Simulation summary

Formula, Functional, Spacing [Å]
Cd(0001) on BaO-ended BaSnO3(001) (cubic perovskite structure), r2SCAN+rVV10, 2.93
WC-terminated W2C(110)/Pt(001) interface, r2SCAN+rVV10, 1.53
KBr(110)/Cu(001) interface, r2SCAN+rVV10, 2.59
AlF3(11−20)/Cr(110) interface, r2SCAN+rVV10, 1.74
Fe(110) on PtCoO2(11−20) (delafossite structure), r2SCAN+rVV10, 1.88
AlN(10−10)/Ni(111) interface, r2SCAN+rVV10, 1.95
MgF2(110)/Mg(0001) interface, r2SCAN+rVV10, 2.02
Zr-terminated SrZrO3(101)/Ni(001) interface, r2SCAN+rVV10, 1.66
diamond-structured C(001)/Ru(0001) interface, r2SCAN+rVV10, 1.99
Al(111) on Mo2C(101) (ζ-Fe2N structure), r2SCAN+rVV10, 1.63
Sr-terminated SrSnO3(010)/Tl(0001) interface, r2SCAN+rVV10, 2.93
C-terminated WC(0001)/Co(0001) interface, r2SCAN+rVV10, 1.44